Simulation summary

* Tl2OCl3 in P-3m1: vdW-DF3-opt2 magnetic moment 0.00 μB per atom
* Sr2ZrO4 in Pbca: DFT-r2SCAN magnetic moment 0.00 μB per atom
* ZrI2 in R-3: r2SCAN+rVV10 magnetic moment 0.11 μB per atom
* KSiBS4 in I222: DFT-r2SCAN magnetic moment 0.00 μB per atom
* NaBiW2O8 in I-4: DFT-r2SCAN magnetic moment 0.00 μB per atom
* RbK2Au3P2 in R-3m: DFT-r2SCAN magnetic moment 0.00 μB per atom
* Fe5Sb4 in P63/mmc: DFT-r2SCAN magnetic moment 1.42 μB per atom
* TeOBr2 in P21/m: r2SCAN+rVV10 magnetic moment 0.00 μB per atom
* Li4Ni4FeO9 in C2/m: r2SCAN+U magnetic moment 0.56 μB per atom
* Rb2AgInBr6 in I4/m: r2SCAN+rVV10 magnetic moment 0.00 μB per atom
* VOF in Pna21: r2SCAN+rVV10 magnetic moment 0.67 μB per atom
* KAu2Zn3 in P6/mmm: DFT (LDA) magnetic moment 0.00 μB per atom
* Sr4CaO5 in I4/m: DFT-HSE06 magnetic moment 0.00 μB per atom
* NiAlF6 in P-1: r2SCAN+U magnetic moment 0.00 μB per atom
* SrTlSb in Pnma: r2SCAN+rVV10 magnetic moment 0.00 μB per atom
* HfZnGaAl in Pmmm: DFT-r2SCAN magnetic moment 0.00 μB per atom
* CaCdCl4 in R-3m: r2SCAN+rVV10 magnetic moment 0.00 μB per atom
* Ba2TaO3N in Immm: DFT-HSE06 magnetic moment 0.00 μB per atom
* Mn4FeIr in Amm2: DFT-r2SCAN (remark: the magnetic order is undecided) magnetic moment 0.28 μB per atom
* CsRbPoF6 in F-43m: DFT-r2SCAN magnetic moment 0.00 μB per atom
* β-ditantalum hydride in C222: r2SCAN+rVV10 magnetic moment 0.00 μB per atom
* U5Si4 in C2/m: DFT-r2SCAN magnetic moment 0.00 μB per atom
* hexagonal Gd2O2S in P-3m1: DFT-PBE magnetic moment 0.00 μB per atom
* NbI3Br in Cm: r2SCAN+D4 magnetic moment 0.00 μB per atom
* CaMg3Hg4 in Im-3m: DFT-r2SCAN magnetic moment 0.00 μB per atom
* Sr3BiI3 in Pm-3m: DFT-r2SCAN magnetic moment 0.00 μB per atom
* AgCdInI6 in C2: DFT-PBE magnetic moment 0.00 μB per atom
* Cs3TlF6 in I4/mmm: DFT-r2SCAN magnetic moment 0.00 μB per atom
* anti-K2NiF4-type K4OBr2: rev-vdW-DF2 magnetic moment 0.00 μB per atom
* LuAuGe in P63mc: DFT-PBEsol magnetic moment 0.00 μB per atom
* Sc2CoSi2 in C2/m: DFT-PBE magnetic moment 0.00 μB per atom
* CsBa4Pt5 in Cmcm: DFT-PBE magnetic moment 0.00 μB per atom